First-principles data

V2RbS2O [P4/mmm]
functional: r²SCAN+D3(BJ)-ATM
volume of the unit cell (6 atoms): 111.0 Å³

AlGaGd2O6 [R-3]
functional: MACE-MPA-0 (machine-learned potential)
conventional cell volume (hexagonal axes): 330.1 Å³
number of formula units Z: 3

Zn2Ta2NF11 [P4/mmm]
functional: r2SCAN
cell volume V: 501.8 Å³
number of formula units Z: 2
volume per atom: 15.68 Å³

Ti3Ir2CoInGaAl [Pm]
functional: PBEsol
cell volume V (9 atoms): 134.1 Å³

iron(III) tantalate [C2/m]
functional: PET-OMat-S (machine-learned potential)
unit cell volume (Z = 4): 315.9 Å³

rock-salt rubidium fluoride [Fm-3m]
functional: PBEsol+SOC
unit-cell volume: 175.8 Å³
number of formula units Z: 4

RbKTeSe [P3m1]
functional: r2SCAN
volume of the conventional unit cell: 164.7 Å³
number of formula units Z: 1

CdHg5SSe5 [P3m1]
functional: PBEsol
unit cell volume: 339.8 Å³
number of atoms in the cell: 12

AlGa2InAs2N2 [Cm]
functional: PBEsol
cell volume V: 277.8 Å³
number of formula units Z: 2

LiRuIn2 [Fm-3m]
functional: SevenNet-l3i5 (machine-learned potential)
cell volume V: 279.0 Å³
number of formula units Z: 4

Sn2YCa [Amm2]
functional: r2SCAN
unit cell volume: 229.0 Å³
number of atoms in the cell: 8
volume per atom: 28.63 Å³

TiNi2Al3 [P4/mmm]
functional: PET-OMAD-S (machine-learned potential)
volume of the conventional unit cell: 78.42 Å³
number of atoms in the cell: 6
volume per atom: 13.07 Å³

HgLi2GeSe4 [P-42m]
functional: r2SCAN
cell volume: 199.4 Å³
number of formula units Z: 1
volume per atom: 24.92 Å³

AlInCu2O4 [P-3m1]
functional: r²SCAN+D3(BJ)
unit cell volume: 92.97 Å³
number of atoms in the cell: 8
volume per atom: 11.62 Å³

Pt3YP [P4mm]
functional: HSE06
cell volume V (5 atoms): 86.12 Å³

Cu4CdS5 [R3m]
functional: PW91
unit cell volume (hexagonal axes, Z = 3): 578.0 Å³

rhombohedral cadmium metastannate
functional: PBE
volume of the conventional unit cell (hexagonal axes, 30 atoms): 406.0 Å³

MgZn3S3Se [P3m1]
functional: r2SCAN
unit cell volume: 169.0 Å³
number of formula units Z: 1

PdCo4Zr [F-43m]
functional: r2SCAN
volume of the conventional unit cell: 314.9 Å³
number of atoms in the cell: 24
volume per atom: 13.12 Å³

PtMo [P-6m2]
functional: PBE
unit cell volume: 31.00 Å³
number of atoms in the cell: 2

Ca3LaFe8As8 [P4/mmm]
functional: r2SCAN
conventional cell volume (20 atoms): 373.2 Å³
volume per atom: 18.66 Å³

MgMnSi [P4/nmm]
functional: SevenNet-0 (machine-learned potential)
remark: doubtful: it relaxed to a cell whose proportions differ from the given one's by over 8%
unit cell volume: 92.27 Å³
number of formula units Z: 2

RbCs2AsF6 [Fm-3m]
functional: PBEsol
unit-cell volume: 829.5 Å³
number of formula units Z: 4

SrCu2As2 [P-3m1]
functional: PBEsol
conventional cell volume (5 atoms): 100.4 Å³
volume per atom: 20.08 Å³

Mg4Se3S [Pm-3m]
functional: PBE
unit cell volume (8 atoms): 161.2 Å³

NbTi2P2H2 [R-3m]
functional: r2SCAN
unit cell volume (hexagonal axes, Z = 3): 253.1 Å³

MgZr6Sn [P-6m2]
functional: r2SCAN
volume of the unit cell (8 atoms): 179.3 Å³

AlGa2Ir3 [P4/mmm]
functional: PBEsol
cell volume: 81.81 Å³
number of atoms in the cell: 6

TaNbAs2 [Pc]
functional: PBEsol
volume of the unit cell (8 atoms): 136.9 Å³

RuMnScSi2 [I-4m2]
functional: SCAN+rVV10
unit cell volume: 150.7 Å³
number of atoms in the cell: 10
volume per atom: 15.07 Å³

cesium strontium bromide [I4/mcm]
functional: r²SCAN+rVV10
unit cell volume: 798.2 Å³
number of atoms in the cell: 20

TiBiNaO4 [P21/c]
functional: r²SCAN+rVV10
volume of the unit cell (28 atoms): 367.4 Å³
volume per atom: 13.12 Å³